{"compound": "amorphous Ta-Si (23 at.% Si, balance Ta)", "method": "DFT (r2SCAN)", "remark": "a learned potential made the glass; this method failed its lab check", "total thermal conductivity (600 K) [W/(m K)]": 8.69}
{"compound": "Na₃LiCrSbO₆", "space_group": "C2, no. 5", "method": "r2SCAN+U", "mean electron effective mass [electron masses]": 0.55}
{"compound": "Zr₃Pb₂N₂", "space_group": "R3̄m, no. 166", "method": "DFT (r2SCAN)", "formation energy [eV per atom]": -1.12}
{"compound": "P-4m2 Si3Ge(112) [diamond structure (110)] on I-42d CuGaS2(110)", "method": "r2SCAN+rVV10 with dielectric-dependent hybrid r2SCAN band edges", "remark": "not checked against measurements", "valence offset (film less substrate) [eV]": 1.18}
{"compound": "ordered Hg₀.₂₅Cd₀.₇₅Te", "space_group": "P4̄3m, no. 215", "method": "r2SCAN + SOC", "remark": "The undoped crystal's own electrons and holes change the coefficient by 10 μV/K or more up to 10¹⁸ per cm³ at 600 K and up to 10¹⁹ at 900 K, and the second set's often at heavier doping and lower temperature too. Those values, of which some even have their sign reversed, hang on the gap, and on giving electrons and holes the same relaxation time. r2SCAN usually makes a gap too narrow. HSE06 gives these bands a gap of 0.82 eV", "undoped Seebeck coefficient with scattering by density of states (300 K) [μV/K]": -792, "undoped Seebeck coefficient with scattering by density of states (600 K) [μV/K]": -384, "undoped Seebeck coefficient with scattering by density of states (900 K) [μV/K]": -251}
{"compound": "Ag₃Pd₃Te₈", "space_group": "R3̄m, no. 166", "method": "r2SCAN+rVV10", "interband ε2 (3 eV)": 7.1, "interband ε2 (5 eV)": 6.0}
{"compound": "BiAsTe", "space_group": "C2/m", "system": "at 1 GPa", "method": "r2SCAN+D3(BJ)", "lattice constant a [Å]": 5.988, "lattice constant b [Å]": 5.893, "lattice constant c [Å]": 10.42, "density [g/cm³]": 7.436, "mean distance to the nearest neighbour [Å]": 2.730}
{"compound": "Gd(SO4)(OH)", "space_group": "P21/c", "method": "DFT (r2SCAN)", "theoretical least direct gap [eV]": 4.73}
{"compound": "Pd₇Ga₃", "space_group": "C2/m, no. 12", "method": "DFT (r2SCAN)", "rms displacement at 298 K (Pd, a) [Å]": 0.083, "rms displacement at 298 K (Pd, b) [Å]": 0.082, "rms displacement at 298 K (Pd, c) [Å]": 0.086, "rms displacement at 298 K (Ga, a) [Å]": 0.089, "rms displacement at 298 K (Ga, b) [Å]": 0.082, "rms displacement at 298 K (Ga, c) [Å]": 0.108}
{"compound": "chalcopyrite Ga₀.₅Al₀.₅P", "method": "GFN1-xTB (tight binding)", "energy relative to the R3m structure [meV/atom]": -7.16}
{"compound": "Hg2ZnO3", "space_group": "P63/mmc", "method": "r2SCAN+rVV10", "volume [Å³ per atom]": 12.4}
{"compound": "amorphous In-W-Ga-Sn-O (cation ratio In:W:Ga:Sn = 64:20:9:7)", "method": "r2SCAN+rVV10", "remark": "a learned potential made the glass", "density [g/cm³]": 6.780, "Young's modulus [GPa]": 90.571, "mean coordination of the cations": 5.509, "mean bond length [Å]": 2.072, "formation energy [eV/atom]": -1.932}
{"compound": "W₂MoN₅", "space_group": "Cm, no. 8", "method": "DFT (r2SCAN)", "net magnetic moment [μB per atom]": 0.00}
{"compound": "PbSiCSn", "space_group": "R3m, no. 160", "method": "DFT (r2SCAN)", "lowest optical phonon at the zone centre (negative if imaginary) [cm⁻¹]": 20.40}
{"compound": "Pd₂PtAl", "space_group": "P4/mmm, no. 123", "method": "DFT (r2SCAN)", "density of states within about 0.2 eV of the Fermi level [states/eV per atom]": 0.444, "mean Fermi velocity [10⁵ m/s]": 6.633, "shear modulus (Hill average) [GPa]": 63.50, "Young's modulus (Hill average) [GPa]": 172.2, "elastic constant C11 [GPa]": 283.2, "elastic constant C12 [GPa]": 134.8}
{"compound": "K₄Sr₂₈Sn₁₁Bi₂₈", "space_group": "P222, no. 16", "method": "r2SCAN+rVV10", "bulk modulus [GPa]": 27}
{"compound": "tetragonal ZrOS(101) surface", "system": "S termination above O, from the bulk band edges", "method": "DFT (r2SCAN)", "surface ionization energy [eV]": 6.43}
{"compound": "FeMoCoPt", "space_group": "P4/mmm", "system": "2 + 2 superlattice", "method": "BEEF-vdW", "remark": "doubtful", "formation energy [eV per atom]": -0.10}
{"compound": "Ca2Pt3Cu", "space_group": "R-3m", "method": "DFT (r2SCAN)", "bulk modulus [GPa]": 129}
{"compound": "BaPd₄Ag₈", "space_group": "I4/mmm, no. 139", "method": "DFT (r2SCAN)", "ratio of the second-greatest to the greatest of the three principal plasma energies": 1, "share of sunlight that a flat surface absorbs [%]": 37, "transmittance of daylight through a film 10 nm thick [%]": 38, "plasmonic quality −ε1/ε2 at 633 nm": 0.49, "reflectance at 633 nm [%]": 57, "contrast of the reflectance between polarisations at 633 nm [points]": 3}
{"compound": "CsGdZnTe₃", "space_group": "Cmcm, no. 63", "method": "r2SCAN+rVV10", "vibrational free energy (50 K) [meV/atom]": 16, "vibrational free energy (100 K) [meV/atom]": 7, "vibrational free energy (200 K) [meV/atom]": -25, "vibrational free energy (298 K) [meV/atom]": -69, "vibrational free energy (600 K) [meV/atom]": -249, "vibrational free energy (1000 K) [meV/atom]": -547}
{"compound": "LiSnRuO₄", "space_group": "Imma, no. 74", "method": "DFT (r2SCAN)", "formation energy [eV per atom]": -1.60}
{"compound": "YAgTe₂", "space_group": "P3m1, no. 156", "system": "temperature: 300 K", "method": "r2SCAN+rVV10", "lattice thermal conductivity within one 100 nm grain (a) [W/(m K)]": 0.79, "lattice thermal conductivity within one 100 nm grain (b) [W/(m K)]": 0.79, "lattice thermal conductivity within one 100 nm grain (c) [W/(m K)]": 0.47}
{"compound": "NiPSe", "space_group": "P2₁3, no. 198", "method": "DFT (r2SCAN)", "electrons per atom (filled shells, Ni 3d)": 8.7, "band centre from the Fermi level (filled shells, Ni 3d) [eV]": -2.80, "electrons per atom (filled shells, P 3p)": 3.4, "band centre from the Fermi level (filled shells, P 3p) [eV]": -4.36, "electrons per atom (filled shells, Se 4p)": 4.3, "band centre from the Fermi level (filled shells, Se 4p) [eV]": -4.58}